When Li2AgPS4 (space group I-42m, tetragonal) is calculated with HSE06+BSE, the Eb^exc of the direct-exciton ground state is 0.676 eV, the lowest bright exciton energy is 3.336 eV and the index of refraction n at a wavelength of 589 nm accounting for electron-hole attraction is 2.447.
We ran HSE06+BSE on MgHfTiO5 (space group Cmc21, orthorhombic) and found that its Eb^exc of the direct-exciton ground state is 1.069 eV, its lowest bright exciton energy is 3.957 eV, its strong optical absorption onset E_onset at 10 μm⁻¹ is 4.169 eV, its reflectance at 589 nm is 12.93 % and its real part of the complex refractive index at 589 nm is 2.123.
We ran HSE06+BSE on Mg2ScTaO6 (space group R3, rhombohedral) (under biaxial strain of -0.75% in the (0001) plane) and found that its Eb^exc of the direct-exciton ground state is 1.057 eV, its lowest bright exciton energy is 5.184 eV and its index of refraction n at a wavelength of 589 nm accounting for electron-hole attraction is 2.118.
We ran HSE06+BSE on LuAlBr2Cl4 (space group P1, triclinic) (remark: doubtful) and found that its Eb^exc of the direct-exciton ground state is 1.208 eV, its lowest bright exciton energy is 4.559 eV and its index of refraction n at a wavelength of 589 nm accounting for electron-hole attraction is 1.938.
We ran HSE06+BSE on SiH4 (space group I-43m) and found that its Eb^exc of the direct-exciton ground state is 1.936 eV, its lowest bright exciton energy is 6.406 eV and its index of refraction n at a wavelength of 589 nm accounting for electron-hole attraction is 1.717.
We ran HSE06+BSE on AlB7N8 (space group P3m1, trigonal) ((0001) in-plane biaxial strain of +1%, no out-of-plane cell relaxation) and found that its Eb^exc of the direct-exciton ground state is 0.820 eV, its lowest bright exciton energy is 5.467 eV and its index of refraction n at a wavelength of 589 nm accounting for electron-hole attraction is 2.155.
We ran HSE06+BSE on tetragonal LaVO4 (space group I41/amd) (+1.5% biaxial strain in the (001) plane) (remark: doubtful) and found that its Eb^exc of the direct-exciton ground state is 1.137 eV, its lowest bright exciton energy is 4.064 eV and its index of refraction n at a wavelength of 589 nm accounting for electron-hole attraction is 2.088.
We ran HSE06+BSE on K2RbBiF6 (space group R3) (+1% biaxial strain in the (11-20) plane) and found that its Eb^exc of the direct-exciton ground state is 2.079 eV, its lowest bright exciton energy is 4.190 eV and its index of refraction n at a wavelength of 589 nm accounting for electron-hole attraction is 1.612.